Computed values

formula & symmetry & method & unit cell volume [Å³] & number of formula units Z \\
\hline
CsLiBe2I4Cl2 & No. 1 & r2SCAN+rVV10 & 318.4 & 1 \\